First-principles data

rhombohedral Cs₃Ac₃PuS₈ (space group R-3m) by r2SCAN+rVV10 → calculated direct band gap 0.96 eV
rhombohedral CaPd₆Al₁₂ (space group R-3m) by DFT (r2SCAN) → interband ε2 at 0.5 eV 52, interband ε2 at 0.75 eV 39, interband ε2 at 1 eV 43, interband ε2 at 1.25 eV 32, interband ε2 at 1.5 eV 29, interband ε2 at 2 eV 32